DFT results

r²SCAN run on Ca2IrPt3Ge4 (P-4m2) finished: optical dielectric constant (real part, 633 nm) = -6.0, imaginary part of the dielectric function at 633 nm = 16
r2SCAN+rVV10 run on SbTeSe3 (P2_1/m, No. 11) finished: optical dielectric constant (real part, 633 nm) = 0.44, imaginary part of the dielectric function at 633 nm = 9.8
r²SCAN run on Zr2Pt3Si4 (Cmce, No. 64) finished: optical dielectric constant (real part, 633 nm) = 5.9, imaginary part of the dielectric function at 633 nm = 23
r²SCAN run on Zr6NbZn (Fmmm) finished: optical dielectric constant (real part, 633 nm) = -7.5, imaginary part of the dielectric function at 633 nm = 23
r²SCAN run on Sc4GeS2 (Cmcm, No. 63) finished: optical dielectric constant (real part, 633 nm) = 3.3, imaginary part of the dielectric function at 633 nm = 11
r²SCAN run on Y4Ir3Cu (P4/mmm, No. 123) finished: optical dielectric constant (real part, 633 nm) = -4.7, imaginary part of the dielectric function at 633 nm = 9.8
r²SCAN run on Y2RhPt (Pmc2_1, No. 26) finished: optical dielectric constant (real part, 633 nm) = -0.29, imaginary part of the dielectric function at 633 nm = 19
r2SCAN+rVV10 run on La8As3TeSe4 (R-3m, No. 166) finished: optical dielectric constant (real part, 633 nm) = 4.0, imaginary part of the dielectric function at 633 nm = 1.5
r²SCAN run on La2Al3Ge4 (Cmce) finished: optical dielectric constant (real part, 633 nm) = 1.0, imaginary part of the dielectric function at 633 nm = 34
r²SCAN run on Y4Pd12Ga (Im-3m) finished: optical dielectric constant (real part, 633 nm) = 7.4, imaginary part of the dielectric function at 633 nm = 27
r²SCAN run on ZrRh7 (Fm-3m, No. 225) finished: optical dielectric constant (real part, 633 nm) = -23, imaginary part of the dielectric function at 633 nm = 23
r²SCAN run on cubic TiS2 (Fd-3m) finished: optical dielectric constant (real part, 633 nm) = 1.7, imaginary part of the dielectric function at 633 nm = 18
r²SCAN run on Y2RhPtSi4 (Amm2, No. 38) finished: optical dielectric constant (real part, 633 nm) = 0.21, imaginary part of the dielectric function at 633 nm = 14
r²SCAN run on Rh6Zn5Ga (Cmmm, No. 65) finished: optical dielectric constant (real part, 633 nm) = 0.31, imaginary part of the dielectric function at 633 nm = 12
r²SCAN run on W4Cr3 (P6/mmm, No. 191) finished: optical dielectric constant (real part, 633 nm) = 1.9, imaginary part of the dielectric function at 633 nm = 30
r²SCAN run on Cu2Au4AlSb (R-3m) finished: optical dielectric constant (real part, 633 nm) = -18, imaginary part of the dielectric function at 633 nm = 16
r²SCAN run on YIr3B4 (P6_3/m, No. 176) finished: optical dielectric constant (real part, 633 nm) = 21, imaginary part of the dielectric function at 633 nm = 18
r²SCAN run on PrNiSi2 (Cmcm) finished: optical dielectric constant (real part, 633 nm) = 2.8, imaginary part of the dielectric function at 633 nm = 18
r²SCAN run on MgRh6Bi4 (P-6m2) finished: optical dielectric constant (real part, 633 nm) = 4.4, imaginary part of the dielectric function at 633 nm = 20
r2SCAN+rVV10 run on Y4AuTe2Se (P2/m) finished: optical dielectric constant (real part, 633 nm) = 2.8, imaginary part of the dielectric function at 633 nm = 7.2
r²SCAN run on SrMgRh2Ge2 (P4mm, No. 99) finished: optical dielectric constant (real part, 633 nm) = 2.4, imaginary part of the dielectric function at 633 nm = 16
r²SCAN run on WRuP (Pnma, No. 62) finished: optical dielectric constant (real part, 633 nm) = 14, imaginary part of the dielectric function at 633 nm = 26
r²SCAN run on AgBiZnO4 (Imma, No. 74) finished: optical dielectric constant (real part, 633 nm) = 4.4, imaginary part of the dielectric function at 633 nm = 3.2
r2SCAN+rVV10 run on Y4RuSe2 (Cmcm, No. 63) finished: optical dielectric constant (real part, 633 nm) = 3.5, imaginary part of the dielectric function at 633 nm = 12
r²SCAN run on Cr4AlSi (P4/mmm, No. 123) finished: optical dielectric constant (real part, 633 nm) = 15, imaginary part of the dielectric function at 633 nm = 22
r²SCAN run on Sc4Rh5Al (P4/mmm, No. 123) finished: optical dielectric constant (real part, 633 nm) = -4.6, imaginary part of the dielectric function at 633 nm = 12
r²SCAN run on Mg3Pt4B3 (I-43d) finished: optical dielectric constant (real part, 633 nm) = 7.7, imaginary part of the dielectric function at 633 nm = 31
r2SCAN+rVV10 run on La6Ga2NF (Fm-3m) finished: optical dielectric constant (real part, 633 nm) = -10, imaginary part of the dielectric function at 633 nm = 22
r²SCAN run on La2Rh3Ir3B4 (P2/m, No. 10) finished: optical dielectric constant (real part, 633 nm) = -1.0, imaginary part of the dielectric function at 633 nm = 21
r²SCAN run on LaAg2In3 (C2/m, No. 12) finished: optical dielectric constant (real part, 633 nm) = -9.5, imaginary part of the dielectric function at 633 nm = 24
r²SCAN run on Sc4AuAl3 (P4/mmm, No. 123) finished: optical dielectric constant (real part, 633 nm) = -2.4, imaginary part of the dielectric function at 633 nm = 22
r²SCAN run on Ti6IrPt (Pm-3, No. 200) finished: optical dielectric constant (real part, 633 nm) = -8.5, imaginary part of the dielectric function at 633 nm = 29